1. ScRh4Sn2 in R-3m: DFT-r2SCAN resistivity–mean free path product along the worst axis 32.2 ×10⁻¹⁶ Ω m²